Sr3GdAl8 (R3m) | r²SCAN (remark: the magnetic order is undecided) | total magnetic moment: 0.00 μB/formula unit
TiNi4Al3 (R-3m) | r²SCAN | total magnetic moment per formula unit: 0.00 μB
K2AuTeO6 (C2/m) | r²SCAN | total magnetic moment: 1.0 μB/formula unit
SrGe2O4 (P21/c, monoclinic) | r²SCAN | magnetic moment: 0.00 μB per formula unit
Ac3SbSe3 (R3c, rhombohedral) | r²SCAN+rVV10 | magnetic moment: 0.00 μB per formula unit
Au9Hf (C2/m, monoclinic) | r²SCAN | total magnetic moment per formula unit: 0.00 μB
InIO4 (Cmcm, orthorhombic) | r²SCAN+rVV10 | total magnetic moment: 0.00 μB/formula unit
TaRb2SbO6 (C2/m, monoclinic) | GGA-PBEsol | total magnetic moment: 0.00 μB per formula unit
Al24MnTi7 (P4mm, tetragonal) | r²SCAN | magnetic moment: 0.00 μB per formula unit
CoV2O6 (C2/c) | r²SCAN+U | net magnetic moment: 0.00 μB/formula unit
Zr2LiN3 (R3m, rhombohedral) | r²SCAN | total spin moment: 0.00 μB per formula unit
VLi4F8 (P2, monoclinic) | r²SCAN (remark: another spin order may be lower) | total spin moment per formula unit: 1.00 μB
Rh3FeMn2 (P-3m1, trigonal) | r²SCAN | total magnetic moment per formula unit: 13.24 μB
MnHfGe (P-62m, hexagonal) | r²SCAN | magnetic moment: 2.8 μB per formula unit
CuCo2MnN (P4/mmm, tetragonal) | r²SCAN | magnetic moment: 6.7 μB/formula unit
GaIn2Ca8 (C2/m, monoclinic) | r²SCAN | total magnetic moment per formula unit: 0.9 μB
Cs2Si2S5 (P21/m, monoclinic) | HSEsol | magnetic moment: 0.00 μB per formula unit
H4MnO2BrCl (Cm, monoclinic) | HSEsol (remark: not the ground state) | magnetic moment: 5.00 μB per formula unit
RuCrCa2O6 (P21/c, monoclinic) | r²SCAN+U | net moment per formula unit: 0.00 μB
KCu2VSe4 (Ama2) | r²SCAN | net magnetic moment: 0.00 μB per formula unit
ZnV2 (Fmmm, orthorhombic) | r²SCAN | total magnetic moment: 0.00 μB per formula unit
Co3Fe2Ge (P-3m1, trigonal) | GGA-PBEsol | magnetic moment: 9.73 μB/formula unit
K3RbS2 (Pn-3m, cubic) | r²SCAN+rVV10 | total magnetic moment: 0.00 μB per formula unit
Ir2NiO5 (C2/m, monoclinic) | r²SCAN+U | net moment: 0.00 μB/formula unit